With r²SCAN, we obtain for Pd6CuIn in P4/mmm an elastic shear modulus of 41.0 GPa, a Young's modulus of 114 GPa, a Poisson's ratio ν of 0.39, a calculated density of 11.3 g/cc, a bulk modulus (K) of 169 GPa and an elastic anisotropy index Aᵁ of 2.2. Calculations on PbCo(SeO3)2 in No. 33 with r2SCAN+U yield an elastic shear modulus of 30.7 GPa, a Young's modulus of 78.5 GPa, a Poisson's ratio ν of 0.28, a calculated density of 6.16 g/cc, a bulk modulus (K) of 56.9 GPa and an elastic anisotropy index Aᵁ of 0.84. Experiment gives PbCo(SeO3)2 (α, orthorhombic) a density of 6.205 g/cm³ (single crystal, calculated from X-ray cell). Calculations on Cu2ZnAlSe4 in No. 121 with r²SCAN yield an elastic shear modulus of 23.5 GPa, a Young's modulus of 63.5 GPa, a Poisson's ratio ν of 0.35, a calculated density of 5.15 g/cc, a bulk modulus (K) of 70.2 GPa and an elastic anisotropy index Aᵁ of 0.86. With r²SCAN, we obtain for CuZn3 in No. 25 an elastic shear modulus of 56.9 GPa, a Young's modulus of 146 GPa, a Poisson's ratio ν of 0.29, a calculated density of 8.19 g/cc, a bulk modulus (K) of 114 GPa and an elastic anisotropy index Aᵁ of 0.15.